DFT results

Calculations on PtCu3 in Cmmm with DFT (r2SCAN) yield an electron-phonon coupling constant λ of 0.119 and an electrons' mean free path at 300 K of 32.86 nm.